Simulation summary

crystal & space group & theory & volume of the unit cell [Å³] & number of formula units Z \\
\hline
RhHfGe & P6̄2m & r²SCAN & 146.7 & 3 \\